Computed values

Calculations on intermetallic BaAu$_{2}$Ga$_{6}$ in P4/mmm with r2SCAN meta-GGA (remark: metallic, and in good metals electrons carry most of the heat) yield a bulk over shear modulus of 2.56, a longitudinal sound speed of 3.46 km/s, a transverse sound speed of 1.75 km/s, a mean sound speed of 1.96 km/s, a Debye temperature of 213 K and a minimum lattice thermal conductivity of 0.51 W/(m K).

With r2SCAN meta-GGA, we obtain for Mg14ZnBi in Amm2 (remark: metallic, and in good metals electrons carry most of the heat) a bulk over shear modulus of 2.29, a longitudinal sound speed of 4.80 km/s, a transverse sound speed of 2.52 km/s, a mean sound speed of 2.82 km/s, a Debye temperature of 297 K and a minimum lattice thermal conductivity of 0.69 W/(m K).